DFT results

Task: estimate the DFT-HSE06 result for a Li_Zn center in ordered ZnTe0.25Se0.75 (R3m) (Wyckoff position 3a (0, 0, 0.75)).
Answer: charge-state transition level (1-/0) referenced to the VBM 0.08 eV and charge-state transition level (1-/0) under the CBM 1.44 eV

Q: What does PBE0 give for Sn on In's site next to a vacancy of In in InGaZnO4 (P2/m) (an ordered alloy)?
A: The charge-state transition level (2-/1-) referenced to the VBM is 1.61 eV.

Task: estimate the DD-RSH-CAM result for a V_S center in ZnCdHg2S4 (I-42m) (remark: further charges may be stable).
Answer: charge-state transition level (0/2+) referenced to the VBM 1.23 eV and charge-state transition level (0/2+) under the CBM 0.50 eV

Task: estimate the DFT-HSE06 result for a V_P center in BiAgP2S6 (P-1) (on the 2i (0.06, 0.39, 0.93) site) (remark: further charges may be stable).
Answer: charge-state transition level (1-/1+) referenced to the VBM 1.07 eV, charge-state transition level (1-/1+) under the CBM 0.84 eV, charge-state transition level (3-/1-) referenced to the VBM 1.81 eV and charge-state transition level (3-/1-) under the CBM 0.10 eV

Q: What does r²SCAN with HSE06 band edges give for a Cr_Li center in InLi4AsO6 (C2) (Wyckoff position 2a (0, 0.67, 0))?
A: The charge-state transition level (0/1+) referenced to the VBM is 3.45 eV, the charge-state transition level (0/1+) under the CBM is 1.44 eV, the charge-state transition level (3-/0) referenced to the VBM is 4.36 eV and the charge-state transition level (3-/0) under the CBM is 0.54 eV.

Q: What does DFT-r2SCAN give for a N_O center in beta-Ga2O3 (C2/m)?
A: The charge-state transition level (2+/4+) referenced to the VBM is 0.00 eV, the charge-state transition level (1+/2+) referenced to the VBM is 0.31 eV, the charge-state transition level (0/1+) referenced to the VBM is 0.55 eV and the charge-state transition level (1-/0) referenced to the VBM is 1.72 eV.
In experiments on Ga2O3 (β, C2/m), the defect level above the valence band is 0.165 eV (film, for N, acceptor).

Task: estimate the DFT-HSE06 result for O vacancy in Sr2GeO4 (Fddd) (remark: further charges may be stable).
Answer: charge-state transition level (0/2+) referenced to the VBM 2.58 eV and charge-state transition level (0/2+) under the CBM 2.65 eV

Q: What does DFT-HSE06 give for a Si_Zn center in wurtzite-stannite ZnCu2SiSe4 (remark: further charges may be stable)?
A: The charge-state transition level (1+/2+) referenced to the VBM is 0.54 eV, the charge-state transition level (1+/2+) under the CBM is 1.20 eV, the charge-state transition level (0/1+) referenced to the VBM is 0.71 eV and the charge-state transition level (0/1+) under the CBM is 1.04 eV.

Q: What does DFT-HSE06 give for Hf on Zr's site next to interstitial F in monoclinic ZrO2 (P21/c) (remark: Hf_Zr–F_i(+1) can rearrange into a lower defect; Hf_Zr–F_i can rearrange into a lower defect)?
A: The charge-state transition level (0/1+) referenced to the VBM is 0.65 eV and the charge-state transition level (0/1+) under the CBM is 4.55 eV.

Task: estimate the DFT-HSE06 result for the Mg_In–V_In complex in bixbyite In2O3 (remark: the host may rearrange around Mg_In–v_In(+1)).
Answer: charge-state transition level (0/1+) referenced to the VBM 0.71 eV and charge-state transition level (0/1+) under the CBM 1.90 eV

Task: estimate the DFT-HSE06 result for a H_i center in PdAg2BaF6 (C2/m).
Answer: charge-state transition level (0/1+) referenced to the VBM 1.86 eV, charge-state transition level (0/1+) under the CBM 1.43 eV, charge-state transition level (1-/0) referenced to the VBM 3.29 eV and charge-state transition level (1-/0) under the CBM 0.00 eV

Task: estimate the DFT-HSE06 result for Ho on Ca's site in SrCa5O6 (C2/m) (site 2d at 0 0.5 0.5) (remark: 4f levels left out).
Answer: charge-state transition level (0/1+) referenced to the VBM 5.16 eV and charge-state transition level (0/1+) under the CBM 0.03 eV

Task: estimate the r²SCAN with HSE06 band edges result for Er on Tb's site in Tb3ONSe2 (C2/m) (site 4i at 0.39 0 0.06) (remark: 4f levels left out).
Answer: charge-state transition level (0/1+) referenced to the VBM 0.00 eV and charge-state transition level (0/1+) under the CBM 2.93 eV

Task: estimate the DFT-HSE06 result for a V_O center in Ga2Na2GeO6 (C2/m) (8j site at (0.22, 0.16, 0.69)) (remark: further charges may be stable).
Answer: charge-state transition level (1+/2+) referenced to the VBM 3.07 eV, charge-state transition level (1+/2+) under the CBM 2.08 eV, charge-state transition level (0/1+) referenced to the VBM 3.22 eV and charge-state transition level (0/1+) under the CBM 1.93 eV

Q: What does r²SCAN+rVV10 with HSE06 band edges give for O on Sb's site in wurtzite GaSb (P63mc) (remark: further charges may be stable)?
A: The charge-state transition level (1-/1+) referenced to the VBM is 0.13 eV and the charge-state transition level (1-/1+) under the CBM is 0.61 eV.

Task: estimate the DD-RSH-CAM result for a N_S center in InCuSrS3 (P21/m) (2e Wyckoff site, (x, y, z) = (0.56, 0.25, 0.84)).
Answer: charge-state transition level (0/1+) referenced to the VBM 0.26 eV, charge-state transition level (0/1+) under the CBM 2.07 eV, charge-state transition level (1-/0) referenced to the VBM 0.52 eV and charge-state transition level (1-/0) under the CBM 1.81 eV

Q: What does r²SCAN with HSE06 band edges give for a V_In center in ordered In1.5Al0.5O3 (R-3)?
A: The charge-state transition level (3-/2-) referenced to the VBM is 2.17 eV and the charge-state transition level (3-/2-) under the CBM is 1.17 eV.

Task: estimate the r²SCAN with HSE06 band edges result for a N_O center in HfMg2O4 (C2/m) (on the 4i (0.45, 0, 0.21) site).
Answer: charge-state transition level (0/1+) referenced to the VBM 1.01 eV, charge-state transition level (0/1+) under the CBM 4.47 eV, charge-state transition level (1-/0) referenced to the VBM 2.35 eV and charge-state transition level (1-/0) under the CBM 3.13 eV

Q: What does r²SCAN with HSE06 band edges give for a Si_i center in delta′-SrSiO3 (P21/c)?
A: The charge-state transition level (1-/0) referenced to the VBM is 4.80 eV, the charge-state transition level (1-/0) under the CBM is 1.70 eV, the charge-state transition level (2-/1-) referenced to the VBM is 4.83 eV and the charge-state transition level (2-/1-) under the CBM is 1.68 eV.

Task: estimate the r²SCAN with HSE06 band edges result for interstitial H in MgZn3Se4 (I-42m).
Answer: charge-state transition level (1-/1+) referenced to the VBM 1.70 eV and charge-state transition level (1-/1+) under the CBM 0.98 eV

Q: What does DFT-HSE06 give for the F_O–V_Hf complex in monoclinic HfO2 (remark: the host may rearrange around F_O–v_Hf(0); the host may rearrange around F_O–v_Hf(-1))?
A: The charge-state transition level (1-/0) referenced to the VBM is 1.78 eV and the charge-state transition level (1-/0) under the CBM is 3.91 eV.

Task: estimate the DD-RSH-CAM result for N vacancy in MgGa2GeN4 (I-42m).
Answer: charge-state transition level (2+/3+) referenced to the VBM 0.86 eV, charge-state transition level (2+/3+) under the CBM 3.09 eV, charge-state transition level (1+/2+) referenced to the VBM 0.97 eV, charge-state transition level (1+/2+) under the CBM 2.97 eV, charge-state transition level (0/1+) referenced to the VBM 3.43 eV and charge-state transition level (0/1+) under the CBM 0.51 eV

Q: What does r²SCAN with HSE06 band edges give for a Hf_i center in ordered Hf0.875Zr0.125O2 (P1)?
A: The charge-state transition level (3+/4+) referenced to the VBM is 3.91 eV, the charge-state transition level (3+/4+) under the CBM is 1.99 eV, the charge-state transition level (0/1+) referenced to the VBM is 4.32 eV and the charge-state transition level (0/1+) under the CBM is 1.59 eV.

Q: What does DFT-HSE06 give for a V_S center in SbPS4 (P-1) (on the 2i (0.2, 0.87, 0.75) site) (remark: further charges may be stable)?
A: The charge-state transition level (0/2+) referenced to the VBM is 0.59 eV, the charge-state transition level (0/2+) under the CBM is 2.15 eV, the charge-state transition level (1-/0) referenced to the VBM is 2.26 eV, the charge-state transition level (1-/0) under the CBM is 0.48 eV, the charge-state transition level (2-/1-) referenced to the VBM is 2.63 eV and the charge-state transition level (2-/1-) under the CBM is 0.12 eV.